First-principles data

HSE06 gives the (10-14) HgMgS2 surface [R3m, #160] (terminated by a half-occupied layer of MgHg over S, from the bulk band edges) a VBM depth below vacuum of 6.85 eV.